Simulation summary

## scandium trialuminide [P6₃/mmc, No. 194], diffusion of interstitial Al, path: the easiest that leads in all three directions
r²SCAN on a learned potential's paths results
E_m (3D): 1.47 eV

## K₂Ag₂GeS₄ [Fddd, No. 70], Ag diffusion via vacancies, ion charge: 1, path: the easiest that leads in all three directions
r²SCAN on a learned potential's paths results
E_m (3D): 0.90 eV